Computed values

According to r²SCAN, FeRhSi (space group P4/nmm, no. 129) has a maximum spin moment within an atomic sphere of 2.71 Bohr magnetons.
According to r²SCAN+U+rVV10, ScCrI6 (space group P-31m, no. 162) has a maximum spin moment within an atomic sphere of 3.18 Bohr magnetons.
At the r²SCAN+U level, Li5MoBr8 (space group Cmmm, no. 65) shows a maximum spin moment within an atomic sphere of 2.34 Bohr magnetons.
At the r²SCAN level, FeRhAs (space group P2_1/m, no. 11) shows a maximum spin moment within an atomic sphere of 2.62 Bohr magnetons.